Computed values

formula & symmetry & system & method & single-grain lattice thermal conductivity κl (a axis, 100 nm grain) [W/mK] & single-grain lattice thermal conductivity κl (b axis, 100 nm grain) [W/mK] & phonon thermal conductivity in the c direction inside one 100 nm grain [W/mK] \\
\hline
Ca3PN & Pnma & at 300 K & r2SCAN & 2.4 & 2.8 & 2.6 \\